Computed values

We ran hybrid DFT (HSE06) on lithium manganese plutonium selenide (Li3Mn2PuSe6) in C2/m and found that its computed energy gap for one spin direction is 2.93 eV.
When francium manganese selenide (FrMn5Se8) in C2/m is calculated with hybrid DFT (HSE06), the computed energy gap for one spin direction is 2.26 eV.
When sodium technetium chloride (Na3TcCl8) in C222 is calculated with hybrid DFT (HSE06), the computed energy gap for one spin direction is 3.30 eV.
We ran hybrid DFT (HSE06) on nickel cobalt sulfide (NiCoS4) in P21/c and found that its computed energy gap for one spin direction is 2.45 eV.
When CoSeS in Pmn21 is calculated with hybrid DFT (HSE06), the computed energy gap for one spin direction is 2.40 eV.
We ran hybrid DFT (HSE06) on ScRb2Te3O12 in R-3m and found that its computed energy gap for one spin direction is 3.84 eV.
When copper manganese sulfide (Cu2MnS3) in Fdd2 is calculated with hybrid DFT (HSE06), the computed energy gap for one spin direction is 3.01 eV.
We ran hybrid DFT (HSE06) on MnGaSe3 in Cmc21 and found that its computed energy gap for one spin direction is 2.28 eV.
We ran hybrid DFT (HSE06) on strontium manganese chromium oxide (SrMn3Cr4O12) in Im-3 and found that its computed energy gap for one spin direction is 4.83 eV.
When lanthanum manganese oxide (LaMnO3) in P4/mbm is calculated with hybrid DFT (HSE06), the computed energy gap for one spin direction is 4.86 eV.